crystal & space group & functional & result \\
\hline
F$_{9}$Hg$_{2}$Tl$_{3}$Zn & P-3m1, No. 164 & r²SCAN & mean Bader basin volume (Tl) 28.0 Å³; mean Bader basin volume (Hg) 16.9 Å³; mean Bader basin volume (Zn) 8.2 Å³; mean Bader basin volume (F) 13.9 Å³ \\
RbBa2AcF8 & I-4m2 & r²SCAN & mean Bader basin volume (Rb) 24.2 Å³; mean Bader basin volume (Ba) 24.4 Å³; mean Bader basin volume (Ac) 21.7 Å³; mean Bader basin volume (F) 16.5 Å³ \\